| Crystal | Symmetry | Theory | Remark | Result |
|---|---|---|---|---|
| NiRhMo2 | Pmmm, orthorhombic | r²SCAN+rVV10 | - | conventional cell volume (4 atoms) 54.84 Å³ |
| bct tin | I4/mmm, tetragonal | PBEsol | - | volume of the conventional unit cell (2 atoms) 52.20 Å³ |
| Si6CSn5 | C2, monoclinic | PBEsol | - | volume of the unit cell (Z = 2) 554.4 Å³ |
| AlIn4AsSb4 | R-3m, rhombohedral | LDA | - | unit cell volume (hexagonal axes) 754.2 Å³; number of formula units Z 3 |
| Ni2Mo2W | I4mm, tetragonal | EAM (force field) | doubtful: it relaxed to a cell whose proportions differ from the given one's by over 8% | unit cell volume 142.1 Å³; number of formula units Z 2 |
| Sn2Si6C5Ge3 | P3m1, trigonal | GFN1-xTB (tight binding) | - | unit cell volume (16 atoms) 246.3 Å³; volume per atom 15.39 Å³ |
| VNb3 | Cmcm, orthorhombic | BEEF-vdW | - | cell volume V 273.1 Å³; number of formula units Z 4 |
| Ba4In6O13 | Iba2 | r2SCAN | - | unit cell volume (92 atoms) 1453 Å³; volume per atom 15.79 Å³ |
| AuGa | P63/mmc | PBEsol | - | unit cell volume (Z = 2) 73.52 Å³ |
| SnPd | Pnma, orthorhombic | PBEsol | - | cell volume V (8 atoms) 151.8 Å³; volume per atom 18.98 Å³ |
| BiSn2Ba2 | Cmmm, orthorhombic | r²SCAN+rVV10 | - | unit cell volume (10 atoms) 361.8 Å³; volume per atom 36.18 Å³ |
| Cu4NiSc | F-43m, cubic | r2SCAN | - | unit cell volume (24 atoms) 309.6 Å³; volume per atom 12.90 Å³ |